Simulation summary

When molybdenum diarsenide (C2/m) (under 10 GPa pressure) is calculated with r²SCAN, the d_max from Mo to its first coordination shell is 3.244 Å and the volume change is -5.700 %.
When Hf₂Mo (Cmcm) is calculated with r²SCAN, the d_max from Mo to its first coordination shell is 2.989 Å.